First-principles data

Q: What does hybrid DFT (HSE06) give for orthorhombic Ca3AlAs3 (space group Pnma)?
A: The computed minimum vertical gap between the valence and conduction bands is 1.35 eV and the computed fundamental gap including spin–orbit effects is 1.26 eV.

Q: What does hybrid DFT (HSE06) give for tetragonal Sr2AgHg2(AsO4)3 (space group I4_1/acd)?
A: The computed minimum vertical gap between the valence and conduction bands is 2.62 eV.

Task: estimate the HLE17 result for 2H-SnS2 (space group P-3m1) (on the r2SCAN+rVV10 structure).
Answer: computed minimum vertical gap between the valence and conduction bands 2.18 eV
When it is measured, the smallest direct gap is 2.88 eV (CdI2 type (C6), direct transition, optical absorption).

Q: What does hybrid DFT (HSE06) give for rhombohedral K5CuP2 (space group R-3m)?
A: The computed minimum vertical gap between the valence and conduction bands is 1.94 eV and the computed fundamental gap including spin–orbit effects is 1.78 eV.

Task: estimate the GW (G0W0 from r2SCAN) result for 8H-ZnS (space group P6_3mc).
Answer: computed minimum vertical gap between the valence and conduction bands 3.70 eV, quasiparticle renormalization factor Z at the VBM 0.78, quasiparticle residue at the bottom of the conduction band 0.81, computed fundamental gap including spin–orbit effects 3.68 eV and computed lowest direct bandgap including spin-orbit interaction 3.68 eV
When ZnS (P63mc) is measured, the band gap is 3.83 eV (8H).

Q: What does DFT (r2SCAN) give for BaMgMnS3 (space group Cmcm)?
A: The computed minimum vertical gap between the valence and conduction bands is 1.93 eV.

Q: What does hybrid DFT (HSE06) give for rhombohedral GeSb2Te4 (space group R3m)?
A: The computed minimum vertical gap between the valence and conduction bands is 0.46 eV and the computed fundamental gap including spin–orbit effects is 0.00 eV.

Q: What does DFT (r2SCAN) give for monoclinic Y2O2(O2) (space group C2/m)?
A: The computed minimum vertical gap between the valence and conduction bands is 4.60 eV.

Task: estimate the hybrid DFT (HSE06) result for rhombohedral YMg2PaS6 (space group R3).
Answer: computed minimum vertical gap between the valence and conduction bands 3.24 eV, computed fundamental gap including spin–orbit effects 3.01 eV and computed lowest direct bandgap including spin-orbit interaction 3.04 eV

Task: estimate the hybrid DFT (HSE06) result for monoclinic MnGeI4 (space group C2/m).
Answer: computed minimum vertical gap between the valence and conduction bands 2.93 eV

Q: What does hybrid DFT (HSE06) give for BeZnAsI (space group P21/m)?
A: The computed minimum vertical gap between the valence and conduction bands is 2.31 eV and the computed fundamental gap including spin–orbit effects is 2.08 eV.

Task: estimate the hybrid DFT (HSE06) result for tetragonal Rb3V2Cl2F5 (space group I4/mmm).
Answer: computed minimum vertical gap between the valence and conduction bands 4.50 eV